{"compound": "cadmium sulfate (CdSO4)", "space_group": "No. 63", "method": "DFT (r2SCAN)", "electronic dielectric constant": 2.81}
{"compound": "Na3DyCl6", "space_group": "P21/c", "method": "DFT (r2SCAN)", "electronic dielectric constant": 2.70}
{"compound": "CaAs2O6", "space_group": "No. 162", "method": "DFT (r2SCAN)", "electronic dielectric constant": 3.35, "wavenumber of the softest optical phonon [1/cm]": 193, "ω_max(Γ) with LO–TO splitting [1/cm]": 786, "1/ε∞ − 1/ε_0": 0.196}
{"compound": "lithium hexafluoroarsenate (LiAsF6)", "space_group": "No. 225", "method": "DFT (r2SCAN)", "electronic dielectric constant": 1.85, "frequency of the lowest Γ-point optical mode [1/cm]": -59, "ω_max(Γ) with LO–TO splitting [1/cm]": 760}